| compound | space group | functional | remark | result |
|---|---|---|---|---|
| ferroelectric orthorhombic HfO2 | - | r²SCAN | - | magnetic moment per formula unit 0.00 μB |
| MnCoSb4 | P2/m | GGA-PBEsol | another spin order may be lower | total spin moment 1.87 μB/formula unit |
| SnGe3O8 | Cmmm | HSE | - | net magnetisation 0.00 μB per formula unit |
| RbTaMoO6 | P41 | r²SCAN | - | magnetic moment 0.00 μB/formula unit |
| La2Co3 | Cmce | GGA-PBEsol | other calculations of this phase find no net moment | net moment per formula unit 1.72 μB |
| Cd3Sb2 | P42/nmc | r2SCAN+rVV10 | - | net moment per formula unit 0.00 μB |
| Mo3C2 | Pmn2_1 | r²SCAN | - | net magnetic moment per f.u. 0.00 μB |
| FeCoPt5Ni3 | Cm | r²SCAN | another spin order may be lower | total magnetic moment 9.85 μB per formula unit |
| Cr2Te3 | P-31c | LDA | - | net magnetic moment 5.96 μB per formula unit |
| CsLiNi12Sb2O18 | P-1 | r2SCAN+U | - | net moment 0.00 μB/formula unit |
| GaSeBr | Pca21 | HSE06+D3 | - | total spin moment 0.00 μB per formula unit |
| UPdGa5 | P4/mmm | r²SCAN | - | magnetic moment per formula unit 0.00 μB |
| Ba2GeTe2S2 | P2_1/m | r2SCAN+rVV10 | - | net magnetic moment 0.00 μB per formula unit |
| Bi2TeS2 | R3m | r2SCAN+rVV10 | - | total magnetic moment 0.00 μB/formula unit |
| Li3Ni3TaO7 | R3 | r2SCAN+U+rVV10 | - | magnetic moment 0.00 μB per formula unit |
| FePdNi | P-6m2 | r2SCAN+rVV10 | another spin order may be lower | magnetic moment 4.08 μB per formula unit |
| CaY2ZnAl2Hf2O12 | I-42d | HSEsol | - | total spin moment 0.00 μB per formula unit |
| La3Cu2 | R-3 | r²SCAN | the magnetic order is undecided | magnetic moment 0.66 μB per formula unit |
| Sr2ScSbO6 | P21/c | r2SCAN+rVV10 | - | net magnetic moment per f.u. 0.00 μB |
| CsBa2UO5 | Immm | r2SCAN+U | - | total spin moment 0.00 μB/formula unit |
| Ca4NiO5 | P-3m1 | r2SCAN+U | - | total spin moment per formula unit 0.00 μB |
| CsNa2PS4 | Pmn2_1 | r2SCAN+rVV10 | - | net magnetic moment per f.u. 0.00 μB |
| Sr4HgCdPb2 | R-3m | r²SCAN | - | net moment 0.00 μB/formula unit |
| Li3Sc2PuTe6 | C2/m | r2SCAN+rVV10 | - | magnetic moment per formula unit 0.00 μB |
| BeTa4Se4S4 | F-43m | r2SCAN+rVV10 | - | magnetic moment per formula unit 0.00 μB |
| TiGeSi2C2Sn2 | P3m1 | revPBE | another spin order may be lower | magnetic moment 2.35 μB/formula unit |
| TlMgF3 fluoroperovskite | - | r²SCAN | - | total spin moment 0.00 μB/formula unit |
| WCl4 | C2/m | vdW-DF2 | - | magnetic moment per formula unit 0.00 μB |
| ThGe2O6 | P-31m | r²SCAN | - | net magnetic moment 0.00 μB per formula unit |
| HgAs2 | I4122 | r2SCAN+rVV10 | - | total spin moment per formula unit 0.00 μB |
| GaVO3 | P6_3/mmc | r2SCAN+U | the magnetic order is undecided | magnetic moment 2.0 μB per formula unit |
| MoAs2 | C2/m | r²SCAN | - | net magnetisation 0.00 μB per formula unit |